tetragonal SrCaZnN2 (I4mm) was studied in r2SCAN meta-GGA, where its avg. on-site spring constant k of Sr equals 128 N/m, its avg. on-site spring constant k of Ca equals 87 N/m, its avg. on-site spring constant k of Zn equals 231 N/m and its avg. on-site spring constant k of N equals 164 N/m.

Within r2SCAN meta-GGA, trigonal In2AgAu3Sn3 (P3m1) (cell parameters taken from In2CuAu3Sn3) is found to have a mean NN distance of 2.778 Å and an Ag-site bond length averaged over the 10 nearest neighbours of 3.036 Å.

Within r2SCAN+rVV10, MgZnSe2 (P3m1) is found to have an E above hull of 33 meV atom⁻¹, a cohesive energy (E_coh) of 3.34 eV atom⁻¹ and a density ρ of 4.24 g/cm3.

Within r2SCAN meta-GGA, hexagonal V5Ga4 (P63/mcm) is found to have an E above hull of 43 meV atom⁻¹, a cohesive energy (E_coh) of 4.11 eV atom⁻¹ and a density ρ of 6.88 g/cm3.

cubic Ti3SnC (Pm-3m) was studied in DFT-LDA, where its mean atomic volume equals 14.4 Å3/atom.

Within HSE06 with spin–orbit coupling, electrons in the conduction band of monoclinic BaTeO3 (barium tellurite) (P21/m) is found to have a thermoelectric power (TEP) at 900 K with doping of 1e+18 per cubic centimetre of -739 μV/K, a thermoelectric power (TEP) at 900 K with doping of 1e+19 per cubic centimetre of -541 μV/K, a thermoelectric power (TEP) at 900 K with doping of 1e+20 per cubic centimetre of -342 μV/K and a thermoelectric power (TEP) at 900 K with doping of 1e+21 per cubic centimetre of -143 μV/K.

Within r2SCAN+D3(BJ)-ATM, Sn substituting for P in Ag5PO4Se (P4/nmm) (1 in 4) is found to have a substitutional energy of 5.66 eV.

Within r2SCAN+U+rVV10, triclinic Cu(H3PO4)2(H2PO4)2 (P-1) is found to have a calculated minimum direct band gap of 3.00 eV.

Within r2SCAN meta-GGA, rhombohedral Rb12Au6O (R-3) is found to have a ΔHf of -0.33 eV atom⁻¹.

The Mössbauer signal from 189Os nuclei in orthorhombic TbOsB4 (Pbam) was studied in r2SCAN meta-GGA, where its δ(Os) relative to the ¹⁸⁹Ir source equals 0.14 mm/s.

WAlO4 (I41/a) was studied in r2SCAN meta-GGA, where its density ρ equals 7.495 g/cm3, its mean NN distance equals 1.915 Å, its cell parameter a equals 9.107 Å and its cell length c equals 5.874 Å. Measurements on WAlO4 (C2/m) find a density of 7.69 g/cm³ (single crystal).

rhombohedral SrCa2PuO6 (R3) was studied in r2SCAN meta-GGA, where its effective density of states at the valence band edge at 300 K equals 1.9e+21 cm⁻³, its valence-band separation Ev1 − Ev2 within the VBM spin channel equals 0.75 eV and its energy spacing ΔE between the α- and β-spin valence-band tops equals 1.25 eV.

monoclinic Bi3AsTe3 (P21/m) was studied in r2SCAN+rVV10, where its Vzz(As) equals 3.55 ×10²¹ V/m², its EFG asymmetry parameter η at the As site equals 0.79, its modulus of the arsenic nuclear quadrupole coupling e²Qq/h equals 26.7 MHz and its max. NQR freq. (As) equals 14.7 MHz.

A neutral Pd-on-Al antisite in Pd7Al (Fm-3m) (32-atom cell) was studied in r2SCAN meta-GGA, where its mean density of states in a window of roughly ±0.4 eV centred on EF equals 1.226 states/eV per atom.

Within r2SCAN with spin–orbit coupling, p-type carriers in tetragonal Cd3SiO5 (cadmium oxyorthosilicate) (P4/nmm) is found to have a thermoelectric power (TEP) at 300 K with doping of 1e+18 per cubic centimetre of 680 μV/K, a thermoelectric power (TEP) at 300 K with doping of 1e+19 per cubic centimetre of 483 μV/K, a thermoelectric power (TEP) at 300 K with doping of 1e+20 per cubic centimetre of 295 μV/K and a thermoelectric power (TEP) at 300 K with doping of 1e+21 per cubic centimetre of 144 μV/K.

the monoclinic Ni3Sn4(001)/cubic AgCl(100) interface was studied in r2SCAN+rVV10, where its minimum interfacial distance equals 2.37 Å and its interfacial dipole energy equals -0.68 eV.

ZrNi4 (Imma) was studied in r2SCAN meta-GGA, where its Vzz(Zr) equals -0.69 ×10²¹ V/m², its EFG asymmetry parameter η at the Zr site equals 0.47, its modulus of the zirconium nuclear quadrupole coupling e²Qq/h equals 2.95 MHz and its max. NQR freq. (Zr) equals 0.850 MHz.

Within r2SCAN with spin–orbit coupling, tetragonal V2Ni9Sb (P4/mmm) is found to have an orbital moment per V atom (M ∥ c) of -0.008 μB and an orbital moment μL of V for spins parallel to the a axis of -0.006 μB.

hexagonal MgAuAs (P63/mmc) was studied in HSE06 hybrid DFT, where its calculated Eg equals 0.00 eV.

Within DFT (PBEsol), C15 HfNi2 is found to have a B0 of 198 GPa.

tetragonal LaCo8Si5 (I4/mcm) was studied in r2SCAN meta-GGA, where its Fermi-level DOS projected onto La 5d orbitals (per eV per La atom) equals 0.38, its Fermi-level DOS projected onto La 4f orbitals (per eV per La atom) equals 0.043, its Fermi-level DOS projected onto Co 3d orbitals (per eV per Co atom) equals 0.37 and its Fermi-level DOS projected onto Si 3p orbitals (per eV per Si atom) equals 0.21.

Within r2SCAN meta-GGA, Zr5NiSn3 (P63/mcm) is found to have a mean atomic volume of 21.0 Å3/atom.

Within r2SCAN+rVV10, the (11-2) surface of NiPS3 (C2/m) (ending in S over S, Ni, P and S) is found to have a calculated Eg(surface) of 0.95 eV.

monoclinic NbSe2Cl2 (C2/m) was studied in r2SCAN+D3(BJ), where its frequency of the lowest Γ-point optical mode (negative values denote imaginary frequencies) equals 72.53 cm⁻¹.

Within PBEsol+DMFT, monoclinic IrNi5 (C2/m) (+1.6% [001] uniaxial strain) is found to have a maximum long-time d-shell magnetic moment in the paramagnetic phase of 0.267 μB, a maximum short-time (τ = 0) d-shell moment of 1.058 μB and a QP mass enhancement of 1.692.

Within r2SCAN meta-GGA, tetragonal La4Au (I4/mmm) is found to have an ε″ (interband, 3 eV) of 7.5 and an ε″ (interband, 5 eV) of 4.5.

Within PBEsol+SOC, tetragonal Zr2RuHg (P4/mmm) is found to have a mean density of states in a window of roughly ±0.2 eV centred on EF of 0.714 states/eV per atom.

Within r2SCAN meta-GGA, orthorhombic Y3Ga11 (Immm) is found to have an yttrium 4d occupation number per atom of 2.2, a normalized first moment of the occupied Y 4d projected density of states about EF of -2.84 eV, a gallium 4s occupation number per atom of 1.0, a normalized first moment of the occupied Ga 4s projected density of states about EF of -6.91 eV, a gallium 4p occupation number per atom of 2.1 and a normalized first moment of the occupied Ga 4p projected density of states about EF of -4.17 eV.

Within r2SCAN with spin–orbit coupling, electrons in the conduction band of orthorhombic perovskite barium hafnium sulfide is found to have a thermoelectric power (TEP) at 900 K with doping of 1e+18 per cubic centimetre of -668 μV/K, a thermoelectric power (TEP) at 900 K with doping of 1e+19 per cubic centimetre of -470 μV/K, a thermoelectric power (TEP) at 900 K with doping of 1e+20 per cubic centimetre of -280 μV/K and a thermoelectric power (TEP) at 900 K with doping of 1e+21 per cubic centimetre of -108 μV/K.

Within RPA+ on r2SCAN's orbitals, tin-vacancy-assisted migration of tin-site scandium in rutile tin(IV) oxide (-5 charge state) (remark: r2SCAN's barrier changed by -0.33 eV from the smaller supercell to the larger, so it may not be converged in the cell's size; The guest and the vacancy have formal charges of one sign, so they may repel, and be kept together only by the definition; this method missed its lab check) is found to have an activation energy for 3D migration of 2.61 eV.

Within r2SCAN meta-GGA, YMgGaO4 (P-1) is found to have a magnetic moment of 0.00 μ_B/atom.

the monoclinic MnPS3(001)/tetragonal KN3(100) heterojunction was studied in r2SCAN+rVV10 with HSE06 band edges, where its valence band step from KN3 to MnPS3 equals -0.540 eV and its conduction band step from KN3 to MnPS3 equals -3.07 eV.